Calculated properties

| Formula | Space group | Case | Method | Remark | Result |
|---|---|---|---|---|---|
| rhombohedral AgGe2SbTe4 | R-3m | - | r²SCAN | - | calculated E_gap 0.18 eV |
| cubic CaCu4Au | F-43m | - | r²SCAN | - | 3d orbital population per Cu atom (occupied states) 9.8; DOS-weighted average of E − E_F over occupied Cu 3d states -3.04 eV; 5d orbital population per Au atom (occupied states) 9.8; DOS-weighted average of E − E_F over occupied Au 5d states -4.75 eV |
| 2H-CuScO2 | P63/mmc | O vacancy, in the growth that favours it most | r2SCAN with HSE06 band edges | further charges may be stable | defect formation energy with E_F halfway between the VBM and CBM 4.04 eV |
| rhombohedral Fe3CrSn2(PO4)6 | R3 | - | r2SCAN+U shifted to the HSE06 gap | - | zero-frequency electronic refractive index 1.87; high-frequency dielectric constant 3.48; n at 589 nm 1.95; birefringence Δn at long wavelengths 0.060; birefringence (λ = 589 nm) 0.072; energy at which direct absorption first reaches 1 per micrometre 2.41 eV |
| monoclinic Sr2Ca2Mg2AsP3 | Cm | +0.75% shear strain between [001] and [010] | DD-r2SCANH | - | calculated E_gap 2.11 eV |
| Mn3Cr3Se8 | R-3m | - | r²SCAN | - | electric field gradient (EFG) V_zz at chromium nuclei -0.82 ×10²¹ V/m²; asymmetry parameter of the electric field gradient at Cr 0.75; Cr quadrupolar coupling constant C_Q (absolute value) 2.97 MHz; highest Cr NQR frequency 1.62 MHz |
| KInSn2Br6 | C2/c | - | r2SCAN+rVV10 | - | volume 33.0 A^3/atom |
| trigonal Ir2Co3Ag | P3m1 | - | r²SCAN | - | density of states N(E) averaged over approximately E_F ± 0.2 eV 0.646 states/eV per atom; spin polarisation near the Fermi level -38.67 %; highest spin moment of any atom 2.105 μ_B |
| monoclinic Ni3Ge4 | C2/m | - | r²SCAN | - | modulus of rigidity 54 GPa; elastic modulus 144 GPa |
| Cs2LiCu2Br6 | C2/m | - | r2SCAN+U+rVV10 | - | convex hull distance ΔE_hull 23 meV atom⁻¹; volumetric mass density 4.43 g/cc |
| orthorhombic BiCl3 | Pmmn | - | vdW-DF | - | calculated direct gap E_g,dir 3.019 eV |
| YGe(010) [Cmcm] grown on K2Te(111) [Fm-3m], fit 2 | - | - | r2SCAN+rVV10 | - | shortest nearest-neighbour distance across the interface 3.15 Å; interfacial dipole 2.07 eV |